Calculated properties

Mg3RhAg (space group Cmcm, no. 63) by r2SCAN meta-GGA -> plasma frequency 5.66 eV, rms Fermi velocity 7.66 ×10⁵ m/s, resistivity times mean free path 12.4 ×10⁻¹⁶ Ω m², lowest plasma frequency 4.67 eV, highest plasma frequency 6.13 eV, resistivity times mean free path along best axis 10.1 ×10⁻¹⁶ Ω m²
VNi4Ru (space group Cmcm, no. 63) by r2SCAN meta-GGA -> unscreened plasma energy of free electrons 3.67 eV, least unscreened plasma energy over polarisations 3.45 eV, lowest plasmon 11.19 eV, plasmonic quality −ε1/ε2 at 633 nm 0.24, sunlight absorbed by an opaque piece 30 %, daylight through a 10 nm film 9 %
Cr2VTe4 (space group C2/m, no. 12) by r2SCAN meta-GGA -> quadrupole coupling size (V) 1.69 MHz, highest NQR line (V) 0.363 MHz
amorphous P11Ge6Te83 by r2SCAN+rVV10 (remark: a learned potential made the glass) -> density 5.459 g/cm³, Young's modulus 20.563 GPa, mean coordination 2.396, mean bond length 2.724 Å, formation energy 0.126 eV/atom
LaAuZnAl2 (space group I-4m2, no. 119) by r2SCAN meta-GGA -> interband ε2 (3 eV) 9.9, interband ε2 (5 eV) 7.2
LaIr3B2 (space group P6/mmm) by r2SCAN meta-GGA -> states at the Fermi level 0.31 per eV per atom
Ni2Pt (space group Pnma, no. 62) by HSE06 hybrid DFT -> computed band gap 0.0 eV
NiTeS (space group Pmn21) by r2SCAN meta-GGA -> hole mass (along b) 0.37 m_e, hole mass (along a) 0.77 m_e, hole mass (along c) 0.99 m_e